DFT results

CoMn7 [Im-3m]
functional: r²SCAN
reflection dip wavelength λ_dip: 490 nm
reflectivity at the dip: 39 %

Zr3N2 [R-3m]
functional: r²SCAN
reflectivity for light of wavelength 450 nm: 46 %
reflectivity for light of wavelength 550 nm: 52 %
reflectivity for light of wavelength 633 nm: 57 %
reflectivity for light of wavelength 650 nm: 57 %

ZnCu3Y2 [R-3m]
functional: N12
near-Fermi-level density of states (DOS, window half-width ≈ 0.2 eV): 0.677 states/eV per atom

TiHf3N4(01-18) surface [R-3m], TiHf3N4-terminated, with TiHf3N4 beneath
functional: r²SCAN
work function Φ: 2.2 eV

AlScPAs [R3m], ε_biax = -1% in the (11-20) plane
functional: MS-B86bl
energy relative to the unstrained structure: 1.858 meV per atom
mean in-plane stress σ∥ (positive = tensile): -1.152 GPa

CoZrSi(001) surface [Pnma], thickness t = 14.1 Å
functional: HSE06
near-Fermi-level density of states (DOS, window half-width ≈ 0.2 eV): 0.519 states/eV per atom

beta-silicon nitride, B(Si)–Hf(Si) pair
functional: HSE06
remark: some electrons of B_Si–Hf_Si(-2) may be the host's own
binding energy Eb for B(Si)⁻¹ + Hf(Si)⁻¹ -> (B(Si)-Hf(Si))⁻² (energy cost of separating the pair): -0.05 eV

Fm-3m Pt(100)/R-3m NaRhO2(10-14) stack
functional: r2SCAN+rVV10
shortest distance across the interface: 2.12 angstrom
potential step due to the interface dipole: 1.97 eV